Calculated properties

Calculations on aluminum tantalum oxide (AlTaO4) [#8] (spin-paired calculation) with r2SCAN yield a mass density of 6.44 g/cm3 and an E_coh per atom of 6.84 eV per atom. Experiment gives AlTaO4 (alumotantite, Pbcn) a density of 7.47 g/cm³.
With r2SCAN+U, we obtain for neodymium tungsten oxide (Nd2WO6) [#19] a mass density of 7.36 g/cm3 and an energy relative to the most stable decomposition products of -40 meV atom⁻¹. In the lab, Nd2WO6 (monoclinic, scheelite-related, C2/c) shows a density of 7.55 g/cm³ (single crystal, X-ray density, X-ray diffraction).